Computed values

Compound	Space group	Case	Method	Result
body-centered tetragonal In (001) on cubic RbBr (100), fit 2	-	-	r2SCAN+rVV10	shortest interfacial contact distance 3.45 Å; interface dipole potential step ΔV 0.713 eV
Pt-Cu-Au compound Pt2CuAu	R-3m	-	r²SCAN	optical reflectivity R at 450 nm 60 %; optical reflectivity R at 550 nm 66 %; optical reflectivity R at 633 nm 69 %; optical reflectivity R at 650 nm 69 %
calcium vanadium oxide (Ca2V3O8)	P63	300 K	r2SCAN+U	median phonon MFP for thermal transport 13 nm; median phonon group velocity (heat-carrying modes) 2.9 km s⁻¹; median heat-carrier lifetime 3.5 ps
Rb3Tl3GeI8	R-3m	-	r2SCAN+rVV10	zz component of the Ge electric-field-gradient tensor in its principal axis system -0.198 ×10²¹ V/m²; asymmetry parameter of the electric field gradient at Ge 0.00; Ge quadrupolar coupling magnitude 0.939 MHz; highest ν_NQR(Ge) 0.156 MHz
C3HfNTi3	Amm2	-	r2SCAN+D3(BJ)-ATM+SOC	heat of formation -1.31 eV per atom
hafnium copper silicide (Hf2CuSi)	P21/m	-	r²SCAN	DOS(EF) (with SOC) 0.72 per eV per atom; cohesive energy with SOC 5.71 eV per atom
D022 VPt3	I4/mmm	+2% biaxial strain in the (100) plane	MACE-MPA-0 (machine-learned potential)	frequency of the lowest Γ-point optical mode (negative values denote imaginary frequencies) 86.36 cm^-1
Fe-Rh-Al compound FeRh3Al2	P4/mmm	(101) facet, 11.2 Å thick	HSE06	mean density of states in a window of roughly ±0.2 eV centred on EF 0.166 states/eV per atom; DOS spin polarization near EF 1.90 %; largest on-site spin moment 3.728 μB
cesium sodium indium iodide (CsNaIn2I4)	P2/m	-	r2SCAN+rVV10	energy separation between the two highest valence bands 0.87 eV
rubidium gold uranium selenide (RbAuUSe3)	Cmcm	-	r2SCAN+rVV10	saturation magnetization 0.14 T
Cu2BeSnSe4	I-4	-	r²SCAN	heat of formation -0.48 eV per atom
calcium bismuth gallium oxide (CaBiGa2O6)	R3	-	HSE06	calculated direct band gap 1.39 eV; calculated electronic band gap Eg with SOC included 1.03 eV